Simulation summary

rhombohedral Nb₆CrGa₃N₂ (space group R32, No. 155) (double counting: fixed, bands: r2scan, kelvin: 600) was studied in r²SCAN+DMFT at 600 K with a fixed double counting, where its relative DMFT spectral weight of the magnetic ions at the poorer gap edge (taken as 0 for no gap or a gap set by a wide band) equals 0.00 %.

Within r²SCAN+DMFT at 300 K with a fixed double counting, rhombohedral Nd₂Fe₁₅Al₂ (space group R3̄m, No. 166) (double counting: fixed, bands: r2scan, kelvin: 300) (remark: 4f levels left out) is found to have a relative DMFT spectral weight of the magnetic ions at the poorer gap edge (taken as 0 for no gap or a gap set by a wide band) of 0.00 %.

Within r²SCAN+DMFT at 600 K with a fixed double counting, cubic CoNi₅ (space group F4̄3m, No. 216) (double counting: fixed, bands: r2scan, kelvin: 600) is found to have a relative DMFT spectral weight of the magnetic ions at the poorer gap edge (taken as 0 for no gap or a gap set by a wide band) of 0.00 %.

Within PBEsol+DMFT at 600 K with a fixed double counting, trigonal Fe₄AlGe (space group P3m1, No. 156) (double counting: fixed, bands: pbesol, kelvin: 600) is found to have a relative DMFT spectral weight of the magnetic ions at the poorer gap edge (taken as 0 for no gap or a gap set by a wide band) of 0.00 % and an average long-lived magnetic moment of the Fe atoms from DMFT of 1.24 Bohr magnetons.

hexagonal LaCo₃Ga₂ (space group P6/mmm, No. 191) (double counting: fixed, bands: r2scan, kelvin: 600) was studied in r²SCAN+DMFT at 600 K with a fixed double counting, where its relative DMFT spectral weight of the magnetic ions at the poorer gap edge (taken as 0 for no gap or a gap set by a wide band) equals 0.00 %.

MAB phase Mn₂AlB₂ was studied in PBEsol+DMFT at 600 K with a fixed double counting, where its relative DMFT spectral weight of the magnetic ions at the poorer gap edge (taken as 0 for no gap or a gap set by a wide band) equals 0.00 %.

Within PBEsol+DMFT at 600 K, orthorhombic BiMnO₃ (space group Pnma, No. 62) is found to have a relative DMFT spectral weight of the magnetic ions at the poorer gap edge (taken as 0 for no gap or a gap set by a wide band) of 0.00 %.

Within PBEsol+DMFT at 600 K with J = 0.9 eV and a fixed double counting, tetragonal V₅Rh₃ (space group P4̄m2, No. 115) (j: 0.9, double counting: fixed, bands: pbesol, kelvin: 600) is found to have a relative DMFT spectral weight of the magnetic ions at the poorer gap edge (taken as 0 for no gap or a gap set by a wide band) of 0.00 %.

Within PBEsol+DMFT at 600 K with a fixed double counting, L10-ordered MnGa is found to have a relative DMFT spectral weight of the magnetic ions at the poorer gap edge (taken as 0 for no gap or a gap set by a wide band) of 0.00 %.

Co5Ir3 (space group C2/c) was studied in PBEsol+DMFT at 600 K with a fixed double counting, where its relative DMFT spectral weight of the magnetic ions at the poorer gap edge (taken as 0 for no gap or a gap set by a wide band) equals 0.00 %.

Within r²SCAN+DMFT at 600 K with a fixed double counting, orthorhombic Fe₃CoNi₄B₄ (space group Aem2, No. 39) (double counting: fixed, bands: r2scan, kelvin: 600) is found to have a relative DMFT spectral weight of the magnetic ions at the poorer gap edge (taken as 0 for no gap or a gap set by a wide band) of 0.00 %.

Within r²SCAN+DMFT at 600 K with a fixed double counting, cubic Mn₂CuAl (space group Fm3̄m, No. 225) (double counting: fixed, kelvin: 600) is found to have a relative DMFT spectral weight of the magnetic ions at the poorer gap edge (taken as 0 for no gap or a gap set by a wide band) of 0.00 %.